Simulation summary

Calculations on Na4AlGe (Amm2, orthorhombic) with r²SCAN yield an E_form of 0.00 eV/atom.

With PBE+U, we obtain for Ni2PtO4 (Cmmm, orthorhombic) an E_form of -1.03 eV/atom.

Calculations on LaBN (Cmcm, orthorhombic) with r²SCAN yield an E_form of -1.22 eV/atom.

Calculations on P2TeO7 (Cc, monoclinic) with r²SCAN yield an E_form of -1.89 eV/atom. In experiments on P2TeO7 (phase not stated), the formation enthalpy is -1925.9 kJ/mol (298 K).

With r²SCAN, we obtain for BaZnGaSn2 (I4mm, tetragonal) an E_form of -0.45 eV/atom.

With r²SCAN, we obtain for Na3Sc(BO3)2 (P-1, triclinic) an E_form of -2.67 eV/atom.

With GGA-PBE, we obtain for potassium hexafluorohafnate (Cmcm, orthorhombic) an E_form of -3.40 eV/atom.

Calculations on BeCN2 (R3m, rhombohedral) with r²SCAN yield an E_form of -0.47 eV/atom.

Calculations on LuNiIrB (C2, monoclinic) with GGA-PBE yield an E_form of -0.65 eV/atom.

Calculations on HfNiSi (Pnma) (no spin) with r²SCAN yield an E_form of -0.91 eV/atom.

Calculations on CsLuCdTe3 (Cmcm, orthorhombic) with r2SCAN+rVV10 yield an E_form of -1.24 eV/atom.

With r²SCAN, we obtain for LiSb2 (Fm-3m, cubic) an E_form of -0.19 eV/atom.